DFT results

r2SCAN+rVV10 gives monoclinic CeAu2Cl6 (C2/c, no. 15) a formation energy of -1.3 eV/atom.

LDA gives TiGeO<sub>4</sub> (#65) (remark: doubtful: it includes the strain energy of another functional's geometry) a formation energy of -2.7 eV/atom.

r2SCAN gives CuDySi (#194) a formation energy of -0.7 eV/atom.

r2SCAN+U+rVV10 predicts that Fe<sub>2</sub>Tb<sub>2</sub>SrO<sub>7</sub> (#136) has a formation energy of -3.0 eV/atom.

LDA gives L12 Ni3Fe (Pm-3m) a formation energy of -0.1 eV/atom.

r2SCAN predicts that Au<sub>2</sub>MoZr<sub>3</sub> (#123) has a formation energy of -0.4 eV/atom.

BLYP predicts that AlB2-type vanadium diboride has a formation energy of -0.6 eV/atom. Experiment gives it a formation enthalpy of -48.7 kcal/mol (298 K).

r2SCAN+U gives MnRhIrO6 (P-31c) a formation energy of -1.2 eV/atom.

r2SCAN+rVV10 gives UAuNaTe<sub>3</sub> (#63) a formation energy of -0.8 eV/atom.

r2SCAN+D4 predicts that orthorhombic GeS (Pnma) has a formation energy of -0.3 eV/atom. Experimentally, it has a formation enthalpy of -69 kJ/mol, or -0.358 eV/atom (orthorhombic).

r2SCAN-L predicts that chalcopyrite silver gallium ditelluride has a formation energy of -0.3 eV/atom. Measurements on it find a formation enthalpy of -119.6 kJ/mol (298 K, EMF).

r2SCAN predicts that AuPd<sub>2</sub>Mg (#225) has a formation energy of -0.5 eV/atom.

r2SCAN+U predicts that Ge<sub>2</sub>MoO<sub>6</sub> (#15) has a formation energy of -1.9 eV/atom.

r2SCAN gives ZnAuLaSr (#99) a formation energy of -0.5 eV/atom.

r2SCAN+D3(BJ)-ATM predicts that BiScCsH (#156) has a formation energy of -0.5 eV/atom.

HSE06 gives Al<sub>2</sub>HgGe<sub>2</sub>O<sub>6</sub> (#162) a formation energy of -2.1 eV/atom.

HSE06 gives Nb<sub>4</sub>Te<sub>5</sub>S<sub>3</sub> (#8) (remark: doubtful: it includes the strain energy of another functional's geometry) a formation energy of -0.8 eV/atom.

r2SCAN+rVV10 predicts that Au<sub>2</sub>SrSiSe<sub>4</sub> (#23) has a formation energy of -0.8 eV/atom.

r2SCAN predicts that ScAg<sub>3</sub>Cl<sub>6</sub> (#148) has a formation energy of -1.4 eV/atom.

r2SCAN gives Sc2Ti4Ge3N3 (C2/c) a formation energy of -1.3 eV/atom.

r2SCAN+rVV10 predicts that C<sub>16</sub>H<sub>15</sub>FN<sub>2</sub>Pd (#15) has a formation energy of -0.1 eV/atom.

r2SCAN gives LaPd6Ga4 (P-6m2) a formation energy of -0.8 eV/atom.

PBEsol predicts that GaRbBr<sub>3</sub> (#12) has a formation energy of -1.4 eV/atom.

rev-vdW-DF2 gives BaSnF4 (P4/nmm) a formation energy of -3.2 eV/atom.